At the PET-OMAD-S+D3(BJ) (machine-learned potential) level, triclinic C9H5N in P-1 shows a volume of the unit cell (30 atoms) of 313.3 Å³ and a volume per atom of 10.44 Å³.
At the MACE-MPA-0 (machine-learned potential) level, tetragonal NiPdZn5 in P4/mmm (remark: doubtful: it relaxed to a cell whose proportions differ from the given one's by over 8%) shows a unit cell volume (Z = 1) of 103.5 Å³.
At the DFT-r2SCAN level, orthorhombic Y3Ni2Ge3Si in Amm2 shows a volume of the unit cell of 343.3 Å³ and a number of atoms in the cell of 18.
At the HISS level, cubic Mg4Pt4Zn3In in P-43m shows a cell volume V of 232.4 Å³, a number of formula units Z of 1 and a volume per atom of 19.37 Å³.
At the r2SCAN+D3(BJ) level, Ti4Te5S3 in Cm shows a cell volume of 589.0 Å³ and a number of formula units Z of 2.
According to DFT-PBEsol, monoclinic Y5Ga2Ge2 in Cm has a cell volume of 421.5 Å³, a number of formula units Z of 2 and a volume per atom of 23.41 Å³.
According to SevenNet-0 (machine-learned potential), trigonal ScCuS2 in P3m1 has a cell volume (4 atoms) of 73.55 Å³.
According to SevenNet-l3i5 (machine-learned potential), CoNi2In in I-4m2 (remark: doubtful: it relaxed to a cell whose proportions differ from the given one's by over 8%) has a conventional cell volume (8 atoms) of 104.1 Å³.
At the MACE-MPA-0 (machine-learned potential) level, HgZn2Se3 in Immm shows a cell volume of 255.6 Å³, a number of formula units Z of 2 and a volume per atom of 21.30 Å³.
At the LAK level, fcc copper shows a unit cell volume (4 atoms) of 48.71 Å³.
At the optB86b-vdW level, SbI2F6 in Fmmm shows a cell volume of 753.5 Å³ and a number of formula units Z of 4.
At the DFT-r2SCAN level, Sr2Ir2Ge in C2/c shows a volume of the conventional unit cell of 458.2 Å³ and a number of formula units Z of 4.
At the DFT-PBE level, monoclinic AgLaPdO4 in C2/c shows a unit-cell volume (28 atoms) of 382.8 Å³.
At the r2SCAN+SOC level, triclinic Ag2TlBiI4Br2 in P1 shows a cell volume V of 386.5 Å³ and a number of formula units Z of 1.
At the DFT-PBEsol level, tetragonal NiPtAl in I4mm shows a unit cell volume (Z = 2) of 76.78 Å³.
According to DFT-PBEsol, rhombohedral Mo6Al7 in R-3m has a unit cell volume (hexagonal axes) of 571.3 Å³, a number of atoms in the cell of 39 and a volume per atom of 14.65 Å³.
At the DFT-PBEsol level, Nd2InNO3 in I4mm shows a unit cell volume of 204.0 Å³ and a number of atoms in the cell of 14.
At the vdW-DF2 level, orthorhombic sodium ferrite in Pna21 shows a unit cell volume (16 atoms) of 226.4 Å³.
At the PBE+D3(BJ) level, rhombohedral BiSbS3 in R3m shows a unit cell volume (hexagonal axes, Z = 3) of 368.0 Å³.
At the DFT-r2SCAN level, monoclinic Zn2Au2O3 in P2/c shows a cell volume V (56 atoms) of 746.5 Å³ and a volume per atom of 13.33 Å³.
According to r2SCAN+D3(BJ), monoclinic Cu2ZrTe3 in P21/m has a conventional cell volume of 308.0 Å³, a number of formula units Z of 2 and a volume per atom of 25.67 Å³.
According to revPBE, trigonal Cd5HgS3Se3 in P3m1 has a unit cell volume (12 atoms) of 340.8 Å³.
According to HISS+SOC, tetragonal AgIn3P2Te2 in P-4m2 has a cell volume V (8 atoms) of 233.0 Å³.
At the DFT-r2SCAN level, trigonal PtAuBiSn in P3m1 shows a volume of the conventional unit cell (4 atoms) of 92.51 Å³.